With PET-OMat-S (machine-learned potential), we obtain for SnAgSb (P4/nmm) a volume per atom of 26.3 Å³ per atom.
Calculations on cubic Hf2RuAu (Fm-3m) with RPA@r2SCAN yield an E_f of -0.44 eV/atom.
With r2SCAN, we obtain for the (001) orthorhombic MoMn2B4 surface (Immm) (Mn termination above B) an isotropic surface stress f (tensile positive) of 0.4 N/m.
With r2SCAN with HSE06 band edges, we obtain for an Ag(Ni) center in orthorhombic AgNiSbS3 (P212121) a no. of unpaired e⁻ (charge +1) of 0.00, a no. of unpaired e⁻ (charge 0) of 1 and a no. of unpaired e⁻ (charge -1) of 0.00.
With r2SCAN+rVV10, we obtain for monoclinic KTcBrCl6 (C2) a hole effective mass along a direction 13° from [10−1] of 9.7 m₀ and a hole effective mass along a direction 4° from [101] of 41 m₀.
Calculations on tetragonal Rb3TiF7 (P4/mbm) with r2SCAN (remark: has imaginary modes) yield a largest imaginary phonon frequency of -33 cm⁻¹, a phonon cutoff frequency of 663 cm⁻¹ and a maximum ωLO(Γ) of 658 cm⁻¹.
Calculations on Ir2ZnB (Cmcm) with r2SCAN yield an electric field gradient (EFG) Vzz at zinc nuclei of -0.72 ×10²¹ V/m², a Zn-site field-gradient asymmetry parameter of 0.08, an unsigned quadrupole coupling constant (QCC) of Zn of 2.13 MHz and a highest Zn NQR frequency of 0.638 MHz.
Calculations on tetragonal TiRuRhZn (P4mm) with r2SCAN yield an electric field gradient (EFG) Vzz at titanium nuclei of 1.03 ×10²¹ V/m², a Ti-site field-gradient asymmetry parameter of 0.00, an unsigned quadrupole coupling constant (QCC) of Ti of 6.13 MHz, a highest Ti NQR frequency of 1.31 MHz, an electric field gradient (EFG) Vzz at rhodium nuclei of -4.88 ×10²¹ V/m² and a Rh-site field-gradient asymmetry parameter of 0.00.